{"compound": "Hf2S2SeTe", "space_group": "No. 156", "method": "r²SCAN+rVV10", "conventional cell volume [Å³]": 151.6, "number of formula units Z": 1, "volume per atom [Å³]": 25.26}
{"compound": "Ge2ZnS2Te", "space_group": "No. 164", "method": "MACE-MPA-0 (machine-learned potential)", "conventional cell volume (6 atoms) [Å³]": 127.8}
{"compound": "Ti2Al7", "space_group": "No. 69", "method": "DFT (PBEsol)", "conventional cell volume [Å³]": 570.5, "number of atoms in the cell": 36}
{"compound": "MgAlVO4", "space_group": "No. 74", "method": "r2SCAN meta-GGA", "conventional cell volume (Z = 4) [Å³]": 281.4}
{"compound": "CsNaNpI6", "space_group": "No. 163", "method": "r²SCAN+U", "conventional cell volume (Z = 2) [Å³]": 961.7}
{"compound": "SrCu6As4", "space_group": "No. 139", "method": "optB86b-vdW", "conventional cell volume [Å³]": 369.8, "number of atoms in the cell": 22}
{"compound": "Pd2GeSi", "space_group": "Pmn21", "method": "RPBE", "conventional cell volume [Å³]": 129.1, "number of formula units Z": 2}
{"compound": "PtPd2Cu", "space_group": "No. 123", "method": "DFT (PBEsol)", "conventional cell volume [Å³]": 55.69, "number of atoms in the cell": 4}